First-principles data

Within DFT (PBE), tetragonal FeCu₃ (110) (P4/mmm) (3.6 Å film) is found to have a WF of 4.58 eV.
orthorhombic Nb₃GeC (131) (Cmcm) was studied in DFT (r2SCAN), where its WF equals 4.15 eV.
The (0001) surface of LaPtP (P63/mmc) was studied in r2SCAN+rVV10, where its WF equals 2.35 eV.
Within DFT (PBEsol), orthorhombic HfWO₄ (010) (Cmmm) (6.9 Å film) is found to have a WF of 3.88 eV.